Crystal  Space group  Theory  Result
trigonal CaMg2SbAs  P3m1, No. 156  r2SCAN+rVV10  single-crystal elastic constant C11 97.3 GPa; single-crystal elastic constant C12 33.7 GPa; single-crystal elastic constant C13 25.1 GPa; single-crystal elastic constant C33 85.2 GPa; single-crystal elastic constant C44 38.0 GPa; single-crystal elastic constant C14 1.7 GPa
arsenopyrite-type FeAsTe  -  DFT-r2SCAN  single-crystal elastic constant C11 249 GPa; single-crystal elastic constant C12 42.6 GPa; single-crystal elastic constant C13 55.2 GPa; single-crystal elastic constant C22 289 GPa; single-crystal elastic constant C23 44.0 GPa; single-crystal elastic constant C33 251 GPa
CsLuS2  R-3m  r2SCAN+rVV10  single-crystal elastic constant C11 93.7 GPa; single-crystal elastic constant C12 24.5 GPa; single-crystal elastic constant C13 27.3 GPa; single-crystal elastic constant C33 105 GPa; single-crystal elastic constant C44 30.2 GPa; single-crystal elastic constant C14 11.3 GPa
orthorhombic Ba2CuO3  Immm, No. 71  DFT-r2SCAN  single-crystal elastic constant C11 136 GPa; single-crystal elastic constant C12 59.7 GPa; single-crystal elastic constant C13 63.3 GPa; single-crystal elastic constant C22 152 GPa; single-crystal elastic constant C23 64.1 GPa; single-crystal elastic constant C33 163 GPa
Ag7FeF12  R-3  r2SCAN+U  single-crystal elastic constant C11 98.2 GPa; single-crystal elastic constant C12 72.3 GPa; single-crystal elastic constant C13 50.2 GPa; single-crystal elastic constant C33 54.7 GPa; single-crystal elastic constant C44 8.9 GPa; single-crystal elastic constant C14 0.5 GPa
orthorhombic Se  C2221, No. 20  r2SCAN+rVV10 and r2SCAN  single-crystal elastic constant C11 40.3 GPa; single-crystal elastic constant C12 2.9 GPa; single-crystal elastic constant C13 -0.3 GPa; single-crystal elastic constant C22 18.7 GPa; single-crystal elastic constant C23 17.8 GPa; single-crystal elastic constant C33 25.7 GPa
tetragonal BaAgTeCl  P4/nmm, No. 129  r2SCAN+rVV10  single-crystal elastic constant C11 70.5 GPa; single-crystal elastic constant C12 24.7 GPa; single-crystal elastic constant C13 30.1 GPa; single-crystal elastic constant C33 45.8 GPa; single-crystal elastic constant C44 11.4 GPa; single-crystal elastic constant C66 16.7 GPa
triclinic CuWO4  P-1, No. 2  DFT-r2SCAN  single-crystal elastic constant C45 -15.7 GPa; single-crystal elastic constant C46 2.5 GPa; single-crystal elastic constant C56 5.1 GPa
tetragonal Y2Sc2In2O  I4/mmm, No. 139  DFT-r2SCAN  single-crystal elastic constant C11 150 GPa; single-crystal elastic constant C12 60.9 GPa; single-crystal elastic constant C13 36.6 GPa; single-crystal elastic constant C33 140 GPa; single-crystal elastic constant C44 39.4 GPa; single-crystal elastic constant C66 85.9 GPa
Y2Sc2Sn2N  I4/mmm  DFT-r2SCAN  single-crystal elastic constant C11 168 GPa; single-crystal elastic constant C12 57.6 GPa; single-crystal elastic constant C13 41.9 GPa; single-crystal elastic constant C33 159 GPa; single-crystal elastic constant C44 38.3 GPa; single-crystal elastic constant C66 90.1 GPa
tetragonal Hf4CuGe  I422, No. 97  DFT-r2SCAN  single-crystal elastic constant C11 181 GPa; single-crystal elastic constant C12 118 GPa; single-crystal elastic constant C13 108 GPa; single-crystal elastic constant C33 167 GPa; single-crystal elastic constant C44 71.4 GPa; single-crystal elastic constant C66 41.6 GPa
orthorhombic NbFeB3  Cmcm, No. 63  DFT-r2SCAN  single-crystal elastic constant C11 448 GPa; single-crystal elastic constant C12 130 GPa; single-crystal elastic constant C13 141 GPa; single-crystal elastic constant C22 541 GPa; single-crystal elastic constant C23 88.8 GPa; single-crystal elastic constant C33 588 GPa
CaMg6Ga6  Immm  DFT-r2SCAN  single-crystal elastic constant C11 85.2 GPa; single-crystal elastic constant C12 29.9 GPa; single-crystal elastic constant C13 42.5 GPa; single-crystal elastic constant C22 103 GPa; single-crystal elastic constant C23 26.9 GPa; single-crystal elastic constant C33 81.1 GPa
monoclinic BaAuScSe3  P21/m, No. 11  r2SCAN+rVV10  single-crystal elastic constant C46 -1.4 GPa
tetragonal LaRhPdP2  P4/nmm, No. 129  DFT-r2SCAN  single-crystal elastic constant C11 209 GPa; single-crystal elastic constant C12 103 GPa; single-crystal elastic constant C13 111 GPa; single-crystal elastic constant C33 219 GPa; single-crystal elastic constant C44 73.6 GPa; single-crystal elastic constant C66 54.9 GPa
monoclinic Zr2V4Ga3N3  C2/c, No. 15  DFT-r2SCAN  single-crystal elastic constant C44 115 GPa; single-crystal elastic constant C55 115 GPa; single-crystal elastic constant C66 114 GPa; single-crystal elastic constant C15 -2.2 GPa; single-crystal elastic constant C25 -5.1 GPa; single-crystal elastic constant C35 1.6 GPa
monoclinic Cu(IO3)2·2H2O  P21/c, No. 14  r2SCAN+rVV10  single-crystal elastic constant C46 -3.4 GPa
tetragonal Co3Pt  I4/mmm, No. 139  DFT-r2SCAN  single-crystal elastic constant C11 255 GPa; single-crystal elastic constant C12 191 GPa; single-crystal elastic constant C13 173 GPa; single-crystal elastic constant C33 296 GPa; single-crystal elastic constant C44 123 GPa; single-crystal elastic constant C66 160 GPa
monoclinic BaMo3O10  P21/c, No. 14  DFT-r2SCAN  single-crystal elastic constant C46 -2.2 GPa
triclinic Ho2Zn(SO4)2(TeO3)2  P-1, No. 2  DFT-r2SCAN  single-crystal elastic constant C44 40.9 GPa; single-crystal elastic constant C55 42.1 GPa; single-crystal elastic constant C66 27.6 GPa; single-crystal elastic constant C14 6.8 GPa; single-crystal elastic constant C15 -9.3 GPa; single-crystal elastic constant C16 16.8 GPa
hexagonal SrPdCu4  P-6m2, No. 187  DFT-r2SCAN  single-crystal elastic constant C11 138 GPa; single-crystal elastic constant C12 70.2 GPa; single-crystal elastic constant C13 77.5 GPa; single-crystal elastic constant C33 187 GPa; single-crystal elastic constant C44 43.9 GPa
triclinic C12H8Ag3N3O7  P-1, No. 2  r2SCAN+rVV10  single-crystal elastic constant C45 -0.9 GPa; single-crystal elastic constant C46 -0.4 GPa; single-crystal elastic constant C56 0.1 GPa
MgTi8S16  P-3m1  r2SCAN+rVV10  single-crystal elastic constant C11 156 GPa; single-crystal elastic constant C12 33.9 GPa; single-crystal elastic constant C13 15.1 GPa; single-crystal elastic constant C33 58.7 GPa; single-crystal elastic constant C44 17.7 GPa; single-crystal elastic constant C14 -3.0 GPa
monoclinic Sr2Ag2Ge  C2/c, No. 15  DFT-r2SCAN  single-crystal elastic constant C44 24.6 GPa; single-crystal elastic constant C55 25.8 GPa; single-crystal elastic constant C66 17.0 GPa; single-crystal elastic constant C15 -6.3 GPa; single-crystal elastic constant C25 6.8 GPa; single-crystal elastic constant C35 -7.3 GPa
hexagonal V4InGaC2  P-6m2, No. 187  DFT-r2SCAN  single-crystal elastic constant C11 337 GPa; single-crystal elastic constant C12 81.6 GPa; single-crystal elastic constant C13 112 GPa; single-crystal elastic constant C33 308 GPa; single-crystal elastic constant C44 130 GPa
orthorhombic Au4Ga  Cmmm, No. 65  DFT-r2SCAN  single-crystal elastic constant C11 149 GPa; single-crystal elastic constant C12 107 GPa; single-crystal elastic constant C13 137 GPa; single-crystal elastic constant C22 120 GPa; single-crystal elastic constant C23 115 GPa; single-crystal elastic constant C33 150 GPa
triclinic Mn5Fe(PO4)6  P1, No. 1  r2SCAN+U  single-crystal elastic constant C11 214 GPa; single-crystal elastic constant C12 102 GPa; single-crystal elastic constant C13 113 GPa; single-crystal elastic constant C22 238 GPa; single-crystal elastic constant C23 96.4 GPa; single-crystal elastic constant C33 199 GPa
orthorhombic WNi4Ru  Cmmm, No. 65  DFT-r2SCAN  single-crystal elastic constant C11 386 GPa; single-crystal elastic constant C12 210 GPa; single-crystal elastic constant C13 205 GPa; single-crystal elastic constant C22 330 GPa; single-crystal elastic constant C23 211 GPa; single-crystal elastic constant C33 384 GPa
perovskite-type LaRh3B  -  DFT-r2SCAN  single-crystal elastic constant C11 303 GPa; single-crystal elastic constant C12 113 GPa; single-crystal elastic constant C44 55.9 GPa
orthorhombic Rb3NbS4  Pnma, No. 62  r2SCAN+rVV10  single-crystal elastic constant C11 37.7 GPa; single-crystal elastic constant C12 16.0 GPa; single-crystal elastic constant C13 11.2 GPa; single-crystal elastic constant C22 27.5 GPa; single-crystal elastic constant C23 14.2 GPa; single-crystal elastic constant C33 32.3 GPa
monoclinic Mg8SnBi2  C2/m, No. 12  DFT-r2SCAN  single-crystal elastic constant C44 18.6 GPa; single-crystal elastic constant C55 17.0 GPa; single-crystal elastic constant C66 17.7 GPa; single-crystal elastic constant C15 7.8 GPa; single-crystal elastic constant C25 -7.2 GPa; single-crystal elastic constant C35 -5.6 GPa
LaAgF4  P4/mmm  DFT-r2SCAN  single-crystal elastic constant C11 141 GPa; single-crystal elastic constant C12 62.7 GPa; single-crystal elastic constant C13 46.8 GPa; single-crystal elastic constant C33 92.9 GPa; single-crystal elastic constant C44 14.5 GPa; single-crystal elastic constant C66 28.1 GPa